* In2Mg2CsCl7 in R32, no. 155: r2SCAN+rVV10 hole mass (in the ab plane) 2.8 m_e, hole mass (along c) 2.0 m_e
* Cd4HgS5 in R3m, no. 160, electrons: r2SCAN + spin-orbit coupling Seebeck coefficient at 600 K (doping 1e+18 per cm³) -326 μV/K, Seebeck coefficient at 600 K (doping 1e+19 per cm³) -149 μV/K, Seebeck coefficient at 600 K (doping 1e+20 per cm³) -45 μV/K
* Co4SbTe3 in P63/mmc, no. 194: r²SCAN shear modulus 47 GPa, Young's modulus 119 GPa
* ZnRh2Ba2 in R-3m, no. 166, +1.6% equibiaxial strain in (10-10), other strain components zero: PBEsol energy relative to the unstrained cell 2.265 meV/atom, mean in-plane stress, positive in tension 0.827 GPa